First-principles data

Compound, Space group, System, Theory, Remark, Result
MgMo3S4, "P-1, triclinic", -, TASK, -, theoretical Eg^dir − Eg (TASK) 0.10 eV
BiOS, I4/mmm, -, HSE06 with spin–orbit coupling, -, intrinsic Seebeck coefficient at 600 K with DOS scattering -750 uV/K; intrinsic Seebeck coefficient at 900 K with DOS scattering -506 uV/K
CoPd3Sr2Zn4, "P-4m2, tetragonal", -, PET-OMat-S (machine-learned potential), -, lowest optical phonon frequency at Γ (imaginary shown as negative) 40.79 cm⁻¹
CaO3Sb, "R3, rhombohedral", -, DFT-r2SCAN, -, energy above the convex hull 136 meV/atom; cohesion energy 4.84 eV per atom; D_calc 5.00 g/cm³; SOC-corrected formation energy -2.198 eV per atom
Ag2GeHgS2Te2, "Fmm2, orthorhombic", "neutral germanium vacancy defect (VGe), 32-atom host supercell, chemical potentials taken from the elemental phases", DFT-HSE06, doubtful: it includes the strain energy of another functional's geometry, formation energy E_f 3.5 eV
Co9MgSc2, "R-3m, rhombohedral", -, DFT-r2SCAN, -, mean atoms-in-molecules (AIM) charge on Sc 1.50 e; mean atoms-in-molecules (AIM) charge on Mg 1.60 e; mean atoms-in-molecules (AIM) charge on Co -0.51 e
Cu2GeNb, "P4/mmm, tetragonal", -, DFT-r2SCAN, -, ħω_p 4.45 eV; rms Fermi velocity ⟨v_F²⟩^(1/2) 5.31 ×10⁵ m/s; ρλ 13.8 ×10⁻¹⁶ Ω m²; minimum plasma energy ħω_p 3.59 eV; largest principal plasma frequency 4.82 eV; best-axis ρλ 11.6 ×10⁻¹⁶ Ω m²
AlHfIrRh, "I-4m2, tetragonal", -, DFT-r2SCAN, -, occupation n_5d per Hf atom 2.9; barycentre of the filled part of the Hf 5d band referenced to the Fermi energy -3.72 eV; occupation n_4d per Rh atom 8.3; barycentre of the filled part of the Rh 4d band referenced to the Fermi energy -3.26 eV; occupation n_5d per Ir atom 8.0; barycentre of the filled part of the Ir 5d band referenced to the Fermi energy -3.51 eV
GeHf2NiSi, "C2/m, monoclinic", -, DFT-r2SCAN, -, electric field gradient (EFG) Vzz at nickel nuclei 2.32 ×10²¹ V/m²; asymmetry parameter of the electric field gradient at Ni 0.34; magnitude of e²qQ/h at the Ni site 9.07 MHz; position of the highest-frequency peak in the nickel NQR spectrum 4.62 MHz; electric field gradient (EFG) Vzz at germanium nuclei 7.89 ×10²¹ V/m²; asymmetry parameter of the electric field gradient at Ge 0.26
C6H6N2OS2, P21, -, r2SCAN+D3(BJ), doubtful: two programs disagree under rVV10, unit-cell parameter b 4.693 Å
wolframite InNbO4, -, native indium interstitial (In_i), r2SCAN with HSE06 band edges, further charges may be stable, zero-phonon transition energy for hole capture by the q = +1 defect 3.79 eV; Franck-Condon shift dFC for capture of a hole by a center of charge +1 1.20 eV; mean phonon energy of the q → q + 1 hole-capture transition with q = +1 47 meV; luminescence band maximum for radiative capture of a hole by the defect with charge +1 2.59 eV; free-to-bound emission linewidth at room temperature (hole capture in charge state +1) 0.66 eV
Pb7S5Se2, R-3m, at 6 GPa, DFT-PBEsol, -, cell volume per atom 24 Å3/atom
S3Se3SnW2, "Cm, monoclinic", "(001) biaxial strain, ε = -0.8%", r2SCAN+D3(BJ), -, lowest optical phonon frequency at Γ (imaginary shown as negative) 52.76 cm⁻¹
Cr4Ir4Rh5, "I4/m, tetragonal", Ir-193 Mossbauer data, DFT-r2SCAN, -, isomer shift at Ir nuclei with respect to a metallic Ir absorber 0.76 mm/s
Sc5Ir4Ag, P4/mmm, -, DFT-r2SCAN, -, shear modulus μ 70.5 GPa; E 182 GPa; Poisson coefficient 0.29; D_calc 10.6 g/cm³; bulk modulus under hydrostatic loading 145 GPa; universal anisotropy index (5G_V/GR + KV/KR − 6) 0.06
K2Se2, "P-62m, hexagonal", -, r2SCAN+rVV10, -, vibrational free energy F_vib at T = 50 K 19 meV/atom; vibrational free energy F_vib at T = 100 K 12 meV/atom; vibrational free energy F_vib at T = 200 K -16 meV/atom; vibrational free energy F_vib at T = 298 K -56 meV/atom; vibrational free energy F_vib at T = 600 K -223 meV/atom; vibrational free energy F_vib at T = 1000 K -505 meV/atom